Computed values

CoFeTa₁₀ (I4/mmm) / SevenNet-0 (machine-learned potential) / elastic tensor component C44: 22.01 GPa / Poisson's ratio from the Hill-averaged bulk and shear moduli: 0.452 / longitudinal acoustic velocity (polycrystalline average): 3.857 km/s / transverse sound velocity vt of the polycrystalline aggregate: 1.143 km/s / Debye temperature (elastic): 150.7 K
MgSiF₆ (R-3) / SevenNet-0 (machine-learned potential) / elastic tensor component C44: 44.90 GPa / Poisson's ratio from the Hill-averaged bulk and shear moduli: 0.126 / longitudinal acoustic velocity (polycrystalline average): 5.546 km/s / transverse sound velocity vt of the polycrystalline aggregate: 3.629 km/s / Debye temperature (elastic): 518.1 K